Calculated properties

At the r²SCAN+U shifted to the HSE06 gap level, HfVO4 [I41md] shows a refractive index at long wavelengths of 2.30, an electronic permittivity of 5.31, a refractive index at 589 nm of 2.42, a birefringence at long wavelengths of 0.035, a birefringence at 589 nm of 0.054 and an onset of direct absorption at 1 per μm of 2.60 eV.
According to r²SCAN+rVV10 shifted to the HSE06 gap, BaMnS$_{3}$Sr [Pnma] has a refractive index at long wavelengths of 2.24, an electronic permittivity of 5.00, a refractive index at 589 nm of 2.34, a birefringence at long wavelengths of 0.051, a birefringence at 589 nm of 0.067 and a Abbe number of 15.
At the r²SCAN+U shifted to the HSE06 gap level, MnO$_{8}$Sb$_{2}$V [Cmmm] shows a refractive index at long wavelengths of 2.06, an electronic permittivity of 4.25, a refractive index at 589 nm of 2.13, a birefringence at long wavelengths of 0.190, a birefringence at 589 nm of 0.204 and an onset of direct absorption at 1 per μm of 2.53 eV.
According to r²SCAN shifted to the HSE06 gap + SOC, Bi14O16(SeO4)5 [C2] has a refractive index at long wavelengths of 2.22, an electronic permittivity of 4.94, a refractive index at 589 nm of 2.31, a birefringence at long wavelengths of 0.080, a birefringence at 589 nm of 0.097 and a Abbe number of 19.
According to r²SCAN+rVV10 shifted to the HSE06 gap, Cl$_{2}$O$_{2}$Pb$_{2}$Zn [C2/m] has a refractive index at long wavelengths of 2.17, an electronic permittivity of 4.72, a refractive index at 589 nm of 2.25, a birefringence at long wavelengths of 0.057, a birefringence at 589 nm of 0.066 and a Abbe number of 21.
According to r²SCAN shifted to the HSE06 gap + SOC, Ba$_{3}$Bi$_{3}$Sc [Cmce] has a refractive index at long wavelengths of 3.10, an electronic permittivity of 9.64, a refractive index at 589 nm of 3.57, a birefringence at long wavelengths of 0.157, a birefringence at 589 nm of 0.345 and an onset of direct absorption at 1 per μm of 1.11 eV.
According to r²SCAN shifted to the HSE06 gap, CuMgPtO4 [Imma] has a refractive index at long wavelengths of 2.19, an electronic permittivity of 4.81, a refractive index at 589 nm of 2.28, a birefringence at long wavelengths of 0.108, a birefringence at 589 nm of 0.122 and a Abbe number of 16.
According to r²SCAN+U+rVV10 shifted to the HSE06 gap, Rb3Fe2Cl9 [P-3m1] has a refractive index at long wavelengths of 1.91, an electronic permittivity of 3.64, a refractive index at 589 nm of 2.02, a birefringence at long wavelengths of 0.017, a birefringence at 589 nm of 0.028 and a Abbe number of 8.4.
According to r²SCAN shifted to the HSE06 gap, Mg$_{2}$O$_{7}$PV [Cm] has a refractive index at long wavelengths of 1.84, an electronic permittivity of 3.40, a refractive index at 589 nm of 1.89, a birefringence at long wavelengths of 0.057, a birefringence at 589 nm of 0.059 and a Abbe number of 27.
According to r²SCAN+U shifted to the HSE06 gap, NaNi$_{3}$O$_{6}$ [C2/m] has a refractive index at long wavelengths of 2.43, an electronic permittivity of 5.92, a refractive index at 589 nm of 2.66, a birefringence at long wavelengths of 0.556, a birefringence at 589 nm of 0.715 and an onset of direct absorption at 1 per μm of 2.43 eV.
According to r²SCAN+rVV10 shifted to the HSE06 gap, Ba$_{2}$S$_{6}$ThTi [C2/m] has a refractive index at long wavelengths of 2.72, an electronic permittivity of 7.40, a refractive index at 589 nm of 3.44, a birefringence at long wavelengths of 0.006, a birefringence at 589 nm of 0.198 and an onset of direct absorption at 1 per μm of 1.99 eV.
At the r²SCAN+rVV10 shifted to the HSE06 gap level, Rb2SnI2Br2 [I4/mmm] shows a refractive index at long wavelengths of 2.20, an electronic permittivity of 4.84, a refractive index at 589 nm of 2.20, a birefringence at long wavelengths of 0.202, a birefringence at 589 nm of 0.003 and an onset of direct absorption at 1 per μm of 1.44 eV.
According to r²SCAN shifted to the HSE06 gap, Ni2In-type CaF$_{2}$ [P6$_{3}$/mmc] has a refractive index at long wavelengths of 1.53, an electronic permittivity of 2.33, a refractive index at 589 nm of 1.53, a birefringence at long wavelengths of 0.046, a birefringence at 589 nm of 0.047 and a Abbe number of 95. In the lab, CaF2 (Fm-3m) shows a refractive index of 1.44 (single crystal, at 430 nm), an electronic permittivity of 2.04 and a size of the birefringence of 0.0025 (evaporated film, from columnar microstructure, optic axis normal to film).
At the r²SCAN+rVV10 shifted to the HSE06 gap level, CeCsSe$_{2}$ [P6$_{3}$/mmc] shows a refractive index at long wavelengths of 2.10, an electronic permittivity of 4.41, a refractive index at 589 nm of 2.18, a birefringence at long wavelengths of 0.071 and a birefringence at 589 nm of 0.088.
According to r²SCAN shifted to the HSE06 gap + SOC, As$_{2}$NaPb$_{2}$Rb [P3m1] has a refractive index at long wavelengths of 3.59, an electronic permittivity of 12.9, a refractive index at 589 nm of 3.88, a birefringence at long wavelengths of 0.531, a birefringence at 589 nm of 1.150 and an onset of direct absorption at 1 per μm of 0.43 eV.
At the r²SCAN+U shifted to the HSE06 gap level, SmMnO3 [Pnma] shows a refractive index at long wavelengths of 2.27, an electronic permittivity of 5.16, a refractive index at 589 nm of 2.45, a birefringence at long wavelengths of 0.120, a birefringence at 589 nm of 0.213 and an onset of direct absorption at 1 per μm of 2.59 eV.